Calculated properties

1. Y2Mg3 in P4/mmm, No. 123: DFT (PBEsol) cell volume 257.6 Å³, number of atoms in the cell 10
2. ZnTi2Sb3 in P-4m2, No. 115: PET-OMAD-S (machine-learned potential) unit-cell volume (6 atoms) 117.3 Å³
3. Ge4S5TeSe2 in Cm: PET-OMat-S (machine-learned potential) conventional cell volume 531.3 Å³, number of atoms in the cell 24, volume per atom 22.14 Å³
4. Ni2TiSc in P4/mmm, No. 123: DFT (PBEsol) unit-cell volume 57.07 Å³, number of formula units Z 1